Calculated properties

compound	symmetry	functional	result
CdAu2Sn	Fm-3m	PET-OMat-S (machine-learned potential)	unit-cell volume (Z = 4) 340.1 Å³
AsBO$_5$Sr	P3$_1$	r²SCAN	unit-cell volume 299.8 Å³; number of atoms in the cell 24
Hf$_2$O$_9$Pb$_3$Sn	P4/mmm	MACE-MPA-0 (machine-learned potential)	unit-cell volume 213.5 Å³; number of atoms in the cell 15; volume per atom 14.24 Å³
spinel LiO$_4$V$_2$	-	r²SCAN+U	unit-cell volume 559.4 Å³; number of atoms in the cell 56
ZrNbCo4	F-43m	r²SCAN	unit-cell volume (24 atoms) 322.6 Å³
orthorhombic perovskite GaO$_3$Pr	-	r²SCAN	unit-cell volume 233.8 Å³; number of atoms in the cell 20
beta-MgMoO$_4$	-	r²SCAN	unit-cell volume (48 atoms) 640.3 Å³; volume per atom 13.34 Å³
FeIrSi	Pnma	r²SCAN	unit-cell volume (12 atoms) 152.0 Å³
In$_2$O$_7$V$_2$	C2/m	HSE	unit-cell volume (Z = 2) 291.7 Å³
wurtzite TeZn	P6$_3$mc	GGA-PBEsol	unit-cell volume 111.6 Å³; number of formula units Z 2
rutile O$_2$W	P4$_2$/mnm	DFT-LDA	unit-cell volume (Z = 2) 64.47 Å³
CrCu$_6$O$_8$	Fm$\bar{3}$m	r²SCAN+U	unit-cell volume 736.2 Å³; number of formula units Z 4
AsF$_6$NO$_2$	C2/m	r²SCAN+rVV10	unit-cell volume (Z = 2) 239.6 Å³
BTh$_2$	R$\bar{3}$m	r²SCAN	unit-cell volume (hexagonal axes) 238.4 Å³; number of formula units Z 3
Mg2SeTe	P3m1	HSE	unit-cell volume 119.2 Å³; number of formula units Z 1
As$_3$GaIn$_7$Sb$_5$	P3m1	r²SCAN	unit-cell volume 511.5 Å³; number of formula units Z 1
AgMg$_2$Zn	Fm$\bar{3}$m	PET-OMat-S (machine-learned potential)	unit-cell volume 291.1 Å³; number of formula units Z 4; volume per atom 18.19 Å³
OS$_2$Sb$_2$	Pnma	r²SCAN+D4	unit-cell volume 482.0 Å³; number of formula units Z 4
antifluorite Na$_2$S	Fm$\bar{3}$m	GGA-PBE	unit-cell volume (Z = 4) 287.6 Å³
CHfNTi	R3m	GGA-PBEsol	unit-cell volume (hexagonal axes, Z = 3) 128.9 Å³
Pt$_3$Se$_{10}$Zr$_2$	C2/m	rVV10	unit-cell volume 719.6 Å³; number of atoms in the cell 30; volume per atom 23.99 Å³
zinc-blende MgSe	F-43m	PBEsol+D4	unit-cell volume 205.8 Å³; number of atoms in the cell 8
Au$_4$GeSr$_2$Zn$_3$	P$\bar{4}$m2	r²SCAN	unit-cell volume 212.6 Å³; number of atoms in the cell 10
HfO$_5$Y$_2$	Cmcm	SevenNet-0 (machine-learned potential)	unit-cell volume 506.2 Å³; number of formula units Z 4